Simulation summary

Task: estimate the r²SCAN result for Sr2SiO3Cl2 (space group I4/m).
Answer: high-frequency dielectric constant ε_∞ 2.86, ionic dielectric constant 5.77, n 1.69, linear birefringence 0.025, optical reflectivity at photon energies below E_g 0.066 and electronic contribution to the polarizability 13.7 Å³ per formula unit

Task: estimate the r²SCAN result for InGaF4 (space group C2/c).
Answer: ΔE(VB1–VB2) 2.10 eV

Task: estimate the HSE06 result for an oxygen interstitial in CaPdP2O7 (space group Imma) (remark: further charges may be stable).
Answer: transition level ε(0/−1) measured from the VBM 0.67 eV and transition level ε(0/−1) measured down from the CBM 1.71 eV

Q: What does r²SCAN give for κ-Zr9Mo4O3?
A: The zirconium phonon band centre is 169 cm-1, the molybdenum phonon band centre is 176 cm-1 and the oxygen phonon band centre is 392 cm-1.

Q: What does r²SCAN give for Fe4AlGe (space group C2/m)?
A: The elastic constant C46 is -4.9 GPa.

Q: What does r²SCAN give for HfPdCuAl (space group F-43m)?
A: The bulk modulus is 160 GPa.

Q: What does Stillinger-Weber (force field) give for Hg4SeSTe2 (space group I-4)?
A: The C44 is 20.04 GPa, the Voigt-Reuss-Hill Poisson ratio ν_VRH is 0.347, the aggregate compressional wave velocity V_P is 2.974 km/s, the transverse wave speed c_T in a polycrystalline solid is 1.439 km/s and the θ_D from the mean sound velocity is 155.1 K.

Task: estimate the r²SCAN+rVV10 result for SeS (space group P1) (at 300 kelvin).
Answer: lattice thermal conductivity κ_L of an individual 100 nm crystallite along the a axis 0.52 W/m·K, κ_L ∥ b (within one 100 nm grain) 0.45 W/m·K and lattice thermal conductivity along the c axis within a single 100 nm grain 1.9 W/m·K

Q: What does r²SCAN+D4 give for AgCuF6 (space group P312)?
A: The magnetic moment is 0.00 μB per atom.

Q: What does HSE06 give for In2Al5As5Bi2 (space group R3m)?
A: The computed minimum direct energy gap is 0.423 eV.

Task: estimate the r²SCAN result for SrPd2SnP (space group I4mm) (-2.4% isotropic strain within the (001) plane).
Answer: average volume per atom 20.3 Å^3/atom

Q: What does r²SCAN give for TaIr2 (space group C2/m)?
A: The D(E_F) is 0.61 per eV per atom.

Q: What does r²SCAN+rVV10 give for CdSe(0001)A (P63mc) covered by PbTiO3(100) (P4mm)?
A: The interface separation energy is 0.72 J/m², the shortest nearest-neighbor distance across the interface is 2.36 angstrom and the interface dipole is -0.36 eV.

Q: What does r²SCAN+rVV10 give for K3Na3MgCl8 (space group R-3m)?
A: The Na quadrupolar coupling magnitude is 0.985 MHz, the highest nuclear quadrupole resonance frequency of sodium is 0.498 MHz, the principal EFG component V_zz at the Mg site is 0.151 ×10²¹ V/m², the magnesium electric field gradient (EFG) asymmetry parameter is 0.00, the Mg quadrupolar coupling magnitude is 0.724 MHz and the highest nuclear quadrupole resonance frequency of magnesium is 0.217 MHz.

Q: What does r²SCAN give for Ba2ZnGa3Ge4 (space group P-4m2)?
A: The 4p orbital population per Ga atom (occupied states) is 2.2, the normalized first moment of the occupied Ga 4p projected density of states about E_F is -4.33 eV, the 4s orbital population per Ge atom (occupied states) is 1.5, the normalized first moment of the occupied Ge 4s projected density of states about E_F is -8.51 eV, the 4p orbital population per Ge atom (occupied states) is 3.1 and the normalized first moment of the occupied Ge 4p projected density of states about E_F is -3.12 eV.

Q: What does r²SCAN give for Ca3NbN3 (space group Cmcm)?
A: The lattice parameter a is 8.756 angstrom, the lattice parameter b is 10.63 angstrom and the c lattice constant is 5.134 angstrom.